{"compound": "NiPdSi2", "space_group": "P21/m", "method": "SevenNet-l3i5 (machine-learned potential)", "unit cell volume [Å³]": 109.4, "number of atoms in the cell": 8}
{"compound": "NaAgGa2Te4", "space_group": "I-42m", "method": "r²SCAN+rVV10", "volume of the conventional unit cell (16 atoms) [Å³]": 506.4}
{"compound": "La₄Cu₃Ge (lanthanum copper germanide)", "space_group": "Pmm2, #25", "method": "PBEsol", "unit cell volume [Å³]": 192.8, "number of atoms in the cell": 8}
{"compound": "Ag₂CdSnTe₄ (silver cadmium tin telluride)", "space_group": "P4̄2m, #111", "method": "r2SCAN", "volume of the unit cell [Å³]": 271.7, "number of formula units Z": 1}
{"compound": "CsRbCa₂P₂ (cesium rubidium calcium phosphide)", "space_group": "P4mm, #99", "method": "r2SCAN", "unit cell volume [Å³]": 204.4, "number of formula units Z": 1}
{"compound": "Ge₁₃C", "space_group": "I4̄m2, #119", "method": "LDA", "cell volume V [Å³]": 563.8, "number of formula units Z": 2, "volume per atom [Å³]": 20.14}
{"compound": "ordered Ge₀.₇Si₀.₃", "space_group": "R3m, #160", "method": "PBEsol", "cell volume (hexagonal axes, 30 atoms) [Å³]": 663.7}
{"compound": "BeF₂ (beryllium fluoride)", "space_group": "Cmcm, #63", "method": "r2SCAN", "volume of the conventional unit cell [Å³]": 123.4, "number of formula units Z": 4}
{"compound": "Mo-Ag compound MoAg₄", "space_group": "I4/mmm, #139", "method": "PET-MAD-S 1.6 (machine-learned potential)", "unit cell volume (10 atoms) [Å³]": 167.8}
{"compound": "SnPb₄S₄Se", "space_group": "Imm2, #44", "method": "PBEsol", "unit cell volume (20 atoms) [Å³]": 516.5}
{"compound": "ordered Mo₀.₇₅W₀.₂₅S₃", "space_group": "P1, #1", "method": "r2SCAN", "unit cell volume (16 atoms) [Å³]": 405.4}
{"compound": "PbSnSeTe", "space_group": "R3m", "method": "PET-MAD-S 1.6 (machine-learned potential)", "unit cell volume (hexagonal axes) [Å³]": 376.0, "number of formula units Z": 3}